Calculated properties

formula	symmetry	method	remark	result
CeZnN2	R-3m	r2SCAN shifted to the HSE06 gap	-	theoretical onset–gap separation (E_onset − E_gap) 0.39 eV; optical absorption edge at 10 μm⁻¹ (direct transitions only) 3.02 eV; 589 nm absorption coefficient due to k-conserving transitions 0.00 per μm; theoretical maximum power conversion efficiency of a 0.5 μm thick solar cell from direct absorption 5.1 %
CuNiF5	Immm	r2SCAN+U shifted to the HSE06 gap	-	theoretical onset–gap separation (E_onset − E_gap) 0.18 eV; optical absorption edge at 10 μm⁻¹ (direct transitions only) 2.80 eV; 589 nm absorption coefficient due to k-conserving transitions 0.00 per μm; theoretical maximum power conversion efficiency of a 0.5 μm thick solar cell from direct absorption 8.0 %
C7HClKNO4	P21/c	r2SCAN+rVV10 shifted to the HSE06 gap	-	theoretical onset–gap separation (E_onset − E_gap) 0.06 eV; optical absorption edge at 10 μm⁻¹ (direct transitions only) 2.66 eV; 589 nm absorption coefficient due to k-conserving transitions 0.00 per μm; theoretical maximum power conversion efficiency of a 0.5 μm thick solar cell from direct absorption 10.6 %
CsCuBr2Cl	I4/mmm	r2SCAN+rVV10 shifted to the HSE06 gap	-	theoretical onset–gap separation (E_onset − E_gap) 0.04 eV; optical absorption edge at 10 μm⁻¹ (direct transitions only) 0.43 eV; theoretical maximum power conversion efficiency of a 0.5 μm thick solar cell from direct absorption 8.8 %
Ta2Ir2InSb	I-42d	r2SCAN shifted to the HSE06 gap	-	theoretical onset–gap separation (E_onset − E_gap) 0.42 eV; optical absorption edge at 10 μm⁻¹ (direct transitions only) 2.34 eV; 589 nm absorption coefficient due to k-conserving transitions 2.8 per μm; theoretical maximum power conversion efficiency of a 0.5 μm thick solar cell from direct absorption 21.5 %
Ba2SmCu3O6	P4/mmm	r2SCAN shifted to the HSE06 gap	4f levels left out	theoretical onset–gap separation (E_onset − E_gap) 0.60 eV; optical absorption edge at 10 μm⁻¹ (direct transitions only) 3.65 eV; 589 nm absorption coefficient due to k-conserving transitions 0.00 per μm; theoretical maximum power conversion efficiency of a 0.5 μm thick solar cell from direct absorption 4.1 %
moëloite (Pb6Sb6S17)	-	r2SCAN shifted to the HSE06 gap	-	theoretical onset–gap separation (E_onset − E_gap) 0.51 eV; optical absorption edge at 10 μm⁻¹ (direct transitions only) 2.52 eV; 589 nm absorption coefficient due to k-conserving transitions 1.2 per μm; theoretical maximum power conversion efficiency of a 0.5 μm thick solar cell from direct absorption 16.8 %
ordered YInSe0.5S1.5	P3m1	r2SCAN+rVV10 shifted to the HSE06 gap	-	theoretical onset–gap separation (E_onset − E_gap) 1.16 eV; optical absorption edge at 10 μm⁻¹ (direct transitions only) 2.87 eV; 589 nm absorption coefficient due to k-conserving transitions 0.00 per μm; theoretical maximum power conversion efficiency of a 0.5 μm thick solar cell from direct absorption 5.8 %
Ba2HgTe2F2	P-4m2	r2SCAN+rVV10 shifted to the HSE06 gap	-	theoretical onset–gap separation (E_onset − E_gap) 0.06 eV; optical absorption edge at 10 μm⁻¹ (direct transitions only) 2.75 eV; 589 nm absorption coefficient due to k-conserving transitions 1.7 per μm; theoretical maximum power conversion efficiency of a 0.5 μm thick solar cell from direct absorption 21.6 %
PbPa2Se6	P-31m	r2SCAN shifted to the HSE06 gap+SOC	-	theoretical onset–gap separation (E_onset − E_gap) 0.26 eV; optical absorption edge at 10 μm⁻¹ (direct transitions only) 1.99 eV; 589 nm absorption coefficient due to k-conserving transitions 15 per μm; theoretical maximum power conversion efficiency of a 0.5 μm thick solar cell from direct absorption 25.3 %
Ca3SbP	R3c	r2SCAN+rVV10 shifted to the HSE06 gap	-	theoretical onset–gap separation (E_onset − E_gap) 0.08 eV; optical absorption edge at 10 μm⁻¹ (direct transitions only) 2.46 eV; 589 nm absorption coefficient due to k-conserving transitions 1.2 per μm; theoretical maximum power conversion efficiency of a 0.5 μm thick solar cell from direct absorption 20.4 %
C12H16FeN6O2S2	P-1	r2SCAN+rVV10 shifted to the HSE06 gap	-	theoretical onset–gap separation (E_onset − E_gap) 0.14 eV; optical absorption edge at 10 μm⁻¹ (direct transitions only) 2.89 eV; 589 nm absorption coefficient due to k-conserving transitions 0.00 per μm; theoretical maximum power conversion efficiency of a 0.5 μm thick solar cell from direct absorption 10.8 %
LiGeVTe3	P2_1/m	r2SCAN+rVV10 shifted to the HSE06 gap	-	theoretical onset–gap separation (E_onset − E_gap) 0.08 eV; optical absorption edge at 10 μm⁻¹ (direct transitions only) 1.47 eV; 589 nm absorption coefficient due to k-conserving transitions 35 per μm; theoretical maximum power conversion efficiency of a 0.5 μm thick solar cell from direct absorption 14.1 %
Ba3BiN	P6_3/mmc	r2SCAN+rVV10 shifted to the HSE06 gap	-	theoretical onset–gap separation (E_onset − E_gap) 0.19 eV; optical absorption edge at 10 μm⁻¹ (direct transitions only) 1.92 eV; 589 nm absorption coefficient due to k-conserving transitions 15 per μm; theoretical maximum power conversion efficiency of a 0.5 μm thick solar cell from direct absorption 26.3 %
Cs2Bi2US6	C2/m	r2SCAN+rVV10 shifted to the HSE06 gap	-	theoretical onset–gap separation (E_onset − E_gap) 0.48 eV; optical absorption edge at 10 μm⁻¹ (direct transitions only) 4.52 eV; 589 nm absorption coefficient due to k-conserving transitions 0.00 per μm; theoretical maximum power conversion efficiency of a 0.5 μm thick solar cell from direct absorption 2.8 %
SrAgCrSe3	P2_1/m	r2SCAN shifted to the HSE06 gap	-	theoretical onset–gap separation (E_onset − E_gap) 0.52 eV; optical absorption edge at 10 μm⁻¹ (direct transitions only) 1.93 eV; 589 nm absorption coefficient due to k-conserving transitions 21 per μm; theoretical maximum power conversion efficiency of a 0.5 μm thick solar cell from direct absorption 19.6 %
LiDySe2	R-3m	r2SCAN shifted to the HSE06 gap	4f levels left out	theoretical onset–gap separation (E_onset − E_gap) 1.25 eV; optical absorption edge at 10 μm⁻¹ (direct transitions only) 3.62 eV; 589 nm absorption coefficient due to k-conserving transitions 0.00 per μm; theoretical maximum power conversion efficiency of a 0.5 μm thick solar cell from direct absorption 0.5 %
HgFeCl14	C2	r2SCAN+rVV10 shifted to the HSE06 gap	-	theoretical onset–gap separation (E_onset − E_gap) 0.15 eV; optical absorption edge at 10 μm⁻¹ (direct transitions only) 2.67 eV; 589 nm absorption coefficient due to k-conserving transitions 2.4 per μm; theoretical maximum power conversion efficiency of a 0.5 μm thick solar cell from direct absorption 26.7 %
K3NpTi2Se6	C2/m	r2SCAN+rVV10 shifted to the HSE06 gap	-	theoretical onset–gap separation (E_onset − E_gap) 0.30 eV; optical absorption edge at 10 μm⁻¹ (direct transitions only) 1.46 eV; 589 nm absorption coefficient due to k-conserving transitions 23 per μm; theoretical maximum power conversion efficiency of a 0.5 μm thick solar cell from direct absorption 23.9 %
Li3Tm3ZrS8	R-3m	r2SCAN shifted to the HSE06 gap	4f levels left out	theoretical onset–gap separation (E_onset − E_gap) 0.25 eV; optical absorption edge at 10 μm⁻¹ (direct transitions only) 3.47 eV; 589 nm absorption coefficient due to k-conserving transitions 0.00 per μm; theoretical maximum power conversion efficiency of a 0.5 μm thick solar cell from direct absorption 7.5 %
Cs2NaBP2	C2/m	r2SCAN+rVV10 shifted to the HSE06 gap	-	theoretical onset–gap separation (E_onset − E_gap) 0.21 eV; optical absorption edge at 10 μm⁻¹ (direct transitions only) 2.79 eV; 589 nm absorption coefficient due to k-conserving transitions 0.00 per μm; theoretical maximum power conversion efficiency of a 0.5 μm thick solar cell from direct absorption 8.8 %
Ag3Cl3F2	Cm	r2SCAN shifted to the HSE06 gap	-	theoretical onset–gap separation (E_onset − E_gap) 0.16 eV; optical absorption edge at 10 μm⁻¹ (direct transitions only) 0.47 eV; 589 nm absorption coefficient due to k-conserving transitions 40 per μm; theoretical maximum power conversion efficiency of a 0.5 μm thick solar cell from direct absorption 2.8 %
Sr3SbN	P6_3/mmc	r2SCAN+rVV10 shifted to the HSE06 gap	-	theoretical onset–gap separation (E_onset − E_gap) 0.06 eV; optical absorption edge at 10 μm⁻¹ (direct transitions only) 2.25 eV; 589 nm absorption coefficient due to k-conserving transitions 9.2 per μm; theoretical maximum power conversion efficiency of a 0.5 μm thick solar cell from direct absorption 29.4 %
SrNiOsO6	P312	r2SCAN+U shifted to the HSE06 gap	-	theoretical onset–gap separation (E_onset − E_gap) 0.04 eV; optical absorption edge at 10 μm⁻¹ (direct transitions only) 1.79 eV; 589 nm absorption coefficient due to k-conserving transitions 15 per μm; theoretical maximum power conversion efficiency of a 0.5 μm thick solar cell from direct absorption 31.2 %
Na2ZnPo2	Ibam	r2SCAN shifted to the HSE06 gap+SOC	-	theoretical onset–gap separation (E_onset − E_gap) 0.19 eV; optical absorption edge at 10 μm⁻¹ (direct transitions only) 1.88 eV; 589 nm absorption coefficient due to k-conserving transitions 13 per μm; theoretical maximum power conversion efficiency of a 0.5 μm thick solar cell from direct absorption 24.9 %
C6H4B2Cl6N2Se	C2/c	r2SCAN+rVV10 shifted to the HSE06 gap	-	theoretical onset–gap separation (E_onset − E_gap) 0.02 eV; optical absorption edge at 10 μm⁻¹ (direct transitions only) 2.73 eV; 589 nm absorption coefficient due to k-conserving transitions 0.00 per μm; theoretical maximum power conversion efficiency of a 0.5 μm thick solar cell from direct absorption 10.1 %
Ba7Sb4O	C2/m	r2SCAN+rVV10 shifted to the HSE06 gap	-	theoretical onset–gap separation (E_onset − E_gap) 0.17 eV; optical absorption edge at 10 μm⁻¹ (direct transitions only) 1.82 eV; 589 nm absorption coefficient due to k-conserving transitions 8.8 per μm; theoretical maximum power conversion efficiency of a 0.5 μm thick solar cell from direct absorption 25.1 %
Li4Tm3ScSe8	R-3m	r2SCAN shifted to the HSE06 gap	4f levels left out	theoretical onset–gap separation (E_onset − E_gap) 0.57 eV; optical absorption edge at 10 μm⁻¹ (direct transitions only) 3.52 eV; 589 nm absorption coefficient due to k-conserving transitions 0.00 per μm; theoretical maximum power conversion efficiency of a 0.5 μm thick solar cell from direct absorption 6.6 %
SrNdCuS3	Pnma	r2SCAN shifted to the HSE06 gap	4f levels left out	theoretical onset–gap separation (E_onset − E_gap) 0.51 eV; optical absorption edge at 10 μm⁻¹ (direct transitions only) 3.77 eV; 589 nm absorption coefficient due to k-conserving transitions 0.00 per μm; theoretical maximum power conversion efficiency of a 0.5 μm thick solar cell from direct absorption 8.8 %
K3PrBi2Se6	C2/m	r2SCAN+rVV10 shifted to the HSE06 gap	4f levels left out	theoretical onset–gap separation (E_onset − E_gap) 0.36 eV; optical absorption edge at 10 μm⁻¹ (direct transitions only) 3.05 eV; 589 nm absorption coefficient due to k-conserving transitions 0.00 per μm; theoretical maximum power conversion efficiency of a 0.5 μm thick solar cell from direct absorption 4.5 %
Bi3CrSe6	P21/m	r2SCAN+rVV10 shifted to the HSE06 gap	-	theoretical onset–gap separation (E_onset − E_gap) 0.52 eV; optical absorption edge at 10 μm⁻¹ (direct transitions only) 1.72 eV; 589 nm absorption coefficient due to k-conserving transitions 24 per μm; theoretical maximum power conversion efficiency of a 0.5 μm thick solar cell from direct absorption 16.6 %
Hg2PO3F	Ibam	r2SCAN shifted to the HSE06 gap	-	theoretical onset–gap separation (E_onset − E_gap) 0.95 eV; optical absorption edge at 10 μm⁻¹ (direct transitions only) 4.08 eV; 589 nm absorption coefficient due to k-conserving transitions 0.00 per μm; theoretical maximum power conversion efficiency of a 0.5 μm thick solar cell from direct absorption 2.7 %